Computed values

Within r²SCAN, Rb2GeF6 (rubidium hexafluorogermanate) (Immm) is found to have a unit-cell volume (Z = 4) of 654.8 Å³.
SrLiAs (P-6m2) was studied in optB88-vdW, where its unit-cell volume (3 atoms) equals 73.25 Å³.
Ca6Ti6GeF40 (P1) was studied in r2SCAN+U, where its unit-cell volume (53 atoms) equals 851.7 Å³.
NbMo (Pm-3m) was studied in PBE, where its unit-cell volume (2 atoms) equals 33.90 Å³.
Na2PdAuIn4 (Amm2) was studied in r²SCAN, where its unit-cell volume (16 atoms) equals 361.3 Å³.
Within r²SCAN, Ba2Mn2CuAlP4 (Pccm) is found to have a unit-cell volume (Z = 2) of 418.6 Å³ and a volume per atom of 20.93 Å³.
Within PBEsol, Zn6TiO8 (Fm-3m) is found to have a unit-cell volume (Z = 4) of 620.7 Å³.
Within LDA, Sn3ZnS4 (Pm-3m) is found to have a unit-cell volume of 170.0 Å³ and a number of atoms in the cell of 8.
In2AsSb (P-4m2) was studied in PET-OMat-S (machine-learned potential), where its unit-cell volume (4 atoms) equals 132.1 Å³ and its volume per atom equals 33.03 Å³.
Within CAM-B3LYP, RbAuC2 (P4/mmm) is found to have a unit-cell volume of 109.1 Å³, a number of atoms in the cell of 4 and a volume per atom of 27.28 Å³.
Within PBE, Sm2Co12TlSn11 (P-6m2) is found to have a unit-cell volume (26 atoms) of 438.6 Å³ and a volume per atom of 16.87 Å³.
Within r²SCAN, Li6MgTe4 (Cmcm) is found to have a unit-cell volume (Z = 4) of 1119 Å³.
Within MACE-MPA-0 (machine-learned potential), WPt5 (P4/mmm) is found to have a unit-cell volume of 94.27 Å³ and a number of atoms in the cell of 6.
Within vdW-DF-cx, AgW (Pm-3m) is found to have a unit-cell volume (2 atoms) of 32.48 Å³.
Within PBEsol, CdZn3SeS3 (Amm2) is found to have a unit-cell volume of 340.5 Å³ and a number of atoms in the cell of 16.
Within r²SCAN, Sc10Bi5Sb3Te2 (Amm2) is found to have a unit-cell volume (40 atoms) of 1054 Å³.
Within PBEsol, TiV2AlB4 (P63/mmc) is found to have a unit-cell volume (Z = 2) of 156.3 Å³.
Within r²SCAN, Ti3Co2Ga3 (P-62m) is found to have a unit-cell volume (8 atoms) of 113.7 Å³ and a volume per atom of 14.21 Å³.
Within PBEsol, BaCuSnSe4 (I4mm) is found to have a unit-cell volume (Z = 2) of 375.0 Å³.
Within PBEsol, ZrNbGa (I4/mmm) is found to have a unit-cell volume of 220.6 Å³ and a number of atoms in the cell of 12.
hcp Sn (P63/mmc) was studied in GFN1-xTB (tight binding), where its unit-cell volume equals 40.11 Å³ and its number of atoms in the cell equals 2.
Within PBEsol, rocksalt lanthanum monotelluride is found to have a unit-cell volume of 260.7 Å³ and a number of formula units Z of 4.
Within r²SCAN, Ce7Y2Pt2Pa2O24 (Immm) is found to have a unit-cell volume (74 atoms) of 980.5 Å³.
Within PET-OMat-S (machine-learned potential), CdSiO3 (cadmium metasilicate) (R-3) is found to have a unit-cell volume (hexagonal axes, Z = 6) of 323.6 Å³.
Within GFN1-xTB (tight binding), B2NP (P-6m2) (remark: doubtful: it relaxed to a cell whose proportions differ from the given one's by over 8%) is found to have a unit-cell volume of 51.84 Å³ and a number of formula units Z of 1.
Mg3Zr2 (R-3m) was studied in PBEsol, where its unit-cell volume (hexagonal axes) equals 339.9 Å³ and its number of formula units Z equals 3.
Mg3In2Si3O12 (Ia-3d) was studied in HSE06, where its unit-cell volume equals 1702 Å³ and its number of formula units Z equals 8.
Within PET-OMat-S (machine-learned potential), SrCaPt2Al6 (Amm2) is found to have a unit-cell volume of 410.5 Å³, a number of formula units Z of 2 and a volume per atom of 20.52 Å³.
Within r²SCAN, CaHg2 (Imma) (remark: doubtful) is found to have a unit-cell volume of 302.9 Å³ and a number of atoms in the cell of 12.
PdIn5 (P4/mmm) was studied in PBEsol, where its unit-cell volume (6 atoms) equals 148.1 Å³.
ZrTi2PdSi4 (Pm) was studied in PBEsol, where its unit-cell volume equals 123.6 Å³ and its number of atoms in the cell equals 8.
Within r2SCAN+rVV10, Cu2Sn2O5 (P42) is found to have a unit-cell volume of 213.1 Å³ and a number of atoms in the cell of 18.